When CsFeO2 (P213) is calculated with a learned potential, on slabs that it relaxed and DFT didn't, the area-weighted surface energy of the Wulff shape (MLIP-relaxed slabs, no DFT relaxation) is 0.85 J/m^2, the percentage area of the dominant form in the equilibrium habit, from slabs optimised with a machine-learned interatomic potential and not DFT is 46 %, the flatness of the equilibrium crystal shape from slabs relaxed with a machine-learning potential rather than DFT is 1, the elongation of the equilibrium crystal shape from slabs relaxed with a machine-learned potential rather than DFT is 1 and the sphericity of the equilibrium crystal shape from slabs relaxed with a machine-learning potential rather than DFT is 0.95.